Simulation summary

HSE06 gives Sc3TiPd12 (P-3m1) a unit cell volume (16 atoms) of 248.3 Å³. r²SCAN+U gives NiKIO6 (P312) a conventional cell volume (Z = 1) of 129.1 Å³. r²SCAN+rVV10 gives the lithium gold sulfide LiAuS (Fddd) a unit cell volume (Z = 16) of 894.7 Å³ and a volume per atom of 18.64 Å³. r²SCAN+D3(BJ) predicts that SnGeSe4 (P2/m) has a unit cell volume of 147.4 Å³ and a number of formula units Z of 1. r2SCAN gives LaRhGa4Si2 (P4/mmm) a unit cell volume of 146.3 Å³ and a number of atoms in the cell of 8. r2SCAN predicts that CaSnN2 (R-3m) has a cell volume (hexagonal axes, 12 atoms) of 156.7 Å³. PBE predicts that intermetallic Ca2Sn (P6_3/mmc) has a volume of the conventional unit cell of 182.2 Å³ and a number of formula units Z of 2. WC gives the tin germanide SnGe (P6_3mc) a unit cell volume of 116.7 Å³ and a number of formula units Z of 2. EAM (force field) predicts that ordered W0.5Mo0.5Al5 (P312) has a unit cell volume of 203.7 Å³ and a number of atoms in the cell of 12. MACE-MPA-0 (machine-learned potential) gives the titanium tantalum carbide TiTaC (R3m) a volume of the unit cell (hexagonal axes) of 121.4 Å³ and a number of atoms in the cell of 9. r2SCAN gives Cs2N3Br (P4/mbm) a volume of the conventional unit cell (12 atoms) of 333.9 Å³ and a volume per atom of 27.83 Å³. r²SCAN+rVV10 gives PaHCl2 (R3m) a unit cell volume (hexagonal axes) of 249.7 Å³ and a number of formula units Z of 3. r2SCAN gives the sodium neptunium oxide Na3NpO4 (Fmmm) a cell volume of 844.8 Å³ and a number of formula units Z of 8. r2SCAN predicts that the strontium tin nitride Sr4SnN4 (P-1) has a volume of the unit cell of 347.9 Å³ and a number of formula units Z of 2. PET-OMat-S (machine-learned potential) gives intermetallic Re2CrMn3 (R-3m) a conventional cell volume (hexagonal axes) of 218.1 Å³ and a number of formula units Z of 3. HSE06 predicts that intermetallic Cu5Ag (P2/m) has a unit cell volume of 77.89 Å³, a number of formula units Z of 1 and a volume per atom of 12.98 Å³.